Y₂HfO₅ (C2/c)
functional: r2SCAN
mean net atomic charge of Y from Bader analysis: 2.22 e
mean net atomic charge of Hf from Bader analysis: 2.71 e
mean net atomic charge of O from Bader analysis: -1.43 e

LiRhP2O7 (P21)
functional: r2SCAN
mean net atomic charge of Li from Bader analysis: 0.92 e
mean net atomic charge of Rh from Bader analysis: 1.56 e
mean net atomic charge of P from Bader analysis: 3.88 e
mean net atomic charge of O from Bader analysis: -1.46 e

Gd3UO4Cl4 (Pmm2)
functional: r2SCAN+U
mean net atomic charge of Gd from Bader analysis: 2.14 e
mean net atomic charge of U from Bader analysis: 2.16 e
mean net atomic charge of O from Bader analysis: -1.35 e
mean net atomic charge of Cl from Bader analysis: -0.79 e

Mn (I-43m)
functional: r2SCAN
mean net atomic charge of Mn from Bader analysis: 0.00 e

Li3MnSb4O12 (P1)
functional: r2SCAN+U
mean net atomic charge of Li from Bader analysis: 0.91 e
mean net atomic charge of Mn from Bader analysis: 1.53 e
mean net atomic charge of Sb from Bader analysis: 2.95 e
mean net atomic charge of O from Bader analysis: -1.34 e

Cu₂NiAl (P4/mmm)
functional: r2SCAN
mean net atomic charge of Cu from Bader analysis: -0.48 e
mean net atomic charge of Ni from Bader analysis: -0.83 e
mean net atomic charge of Al from Bader analysis: 1.78 e

MgFeAl9 (P63/mmc)
functional: r2SCAN
mean net atomic charge of Mg from Bader analysis: 1.36 e
mean net atomic charge of Fe from Bader analysis: -5.19 e
mean net atomic charge of Al from Bader analysis: 0.43 e

WP4O12 (C2/c)
functional: r2SCAN+U
mean net atomic charge of W from Bader analysis: 2.68 e
mean net atomic charge of P from Bader analysis: 3.87 e
mean net atomic charge of O from Bader analysis: -1.51 e

Sr₂MgAg₃ (Cm)
functional: r2SCAN
mean net atomic charge of Sr from Bader analysis: 1.32 e
mean net atomic charge of Mg from Bader analysis: 1.00 e
mean net atomic charge of Ag from Bader analysis: -1.21 e

Ta11Nb (Cmmm)
functional: r2SCAN
mean net atomic charge of Ta from Bader analysis: -0.02 e
mean net atomic charge of Nb from Bader analysis: 0.17 e

Pt₂SnGe₂ (C2/m)
functional: r2SCAN
mean net atomic charge of Pt from Bader analysis: -0.90 e
mean net atomic charge of Sn from Bader analysis: 0.78 e
mean net atomic charge of Ge from Bader analysis: 0.51 e

GaGeTe₃ (Cmc2₁)
functional: r2SCAN+rVV10
mean net atomic charge of Ga from Bader analysis: 0.66 e
mean net atomic charge of Ge from Bader analysis: 0.47 e
mean net atomic charge of Te from Bader analysis: -0.38 e